Calculated properties

Crystal; Symmetry; Functional; Remark; Result
PbTmInBr6; P-31c; r²SCAN+rVV10; 4f levels left out; "energy above hull 35 meV/atom; density 4.96 g/cm³; formation energy with spin-orbit coupling -1.399 eV/atom"
LiHg2GaS4; I-42m; DFT (r2SCAN); -; "energy above hull 21 meV/atom; cohesive energy 2.84 eV/atom; density 5.49 g/cm³; formation energy with spin-orbit coupling -0.704 eV/atom"
ErMoO4F; P21/c; DFT (r2SCAN); 4f levels left out; "energy above hull 0.0 meV/atom; density 6.04 g/cm³"
Cs4HgSb2; R-3m; r²SCAN+rVV10; -; "energy above hull 0.0 meV/atom; cohesive energy 1.94 eV/atom; density 4.33 g/cm³; formation energy with spin-orbit coupling -0.606 eV/atom"
Fr2RbMoF6; Fm-3m; r²SCAN+U; -; "energy above hull 0.0 meV/atom; density 5.77 g/cm³; formation energy with spin-orbit coupling -2.981 eV/atom"
LaCeOs2As2O2; P4mm; DFT (r2SCAN); -; "energy above hull 57 meV/atom; cohesive energy 6.32 eV/atom; density 9.85 g/cm³; formation energy with spin-orbit coupling -1.861 eV/atom"
RbKS; Pnma; r²SCAN+rVV10; -; "energy above hull 0.0 meV/atom; cohesive energy 2.88 eV/atom; density 2.74 g/cm³"
copper metaphosphate (CuP2O6); C2/c; DFT (r2SCAN); -; "energy above hull 31 meV/atom; cohesive energy 5.02 eV/atom; density 2.84 g/cm³"
CdSnGe2Cl8; P-1; r²SCAN+rVV10; -; "energy above hull 57 meV/atom; cohesive energy 3.04 eV/atom; density 3.36 g/cm³; formation energy with spin-orbit coupling -1.082 eV/atom"
SrP8N14; Cmcm; DFT (r2SCAN); -; "energy above hull 0.0 meV/atom; cohesive energy 4.85 eV/atom; density 3.27 g/cm³"
MoSI; F-43m; DFT (r2SCAN); -; "energy above hull 0.0 meV/atom; cohesive energy 4.01 eV/atom; density 5.90 g/cm³; formation energy with spin-orbit coupling -0.718 eV/atom"
PuTiCl6; C2/m; r²SCAN+U+rVV10; -; "energy above hull 71 meV/atom; density 3.96 g/cm³; formation energy with spin-orbit coupling -2.078 eV/atom"